We ran DFT-HSE06 on Na₂GeN₂ (I4/mmm) ((100) in-plane biaxial strain of +1.5%) and found that its cell volume per atom is 17 Å^3/atom.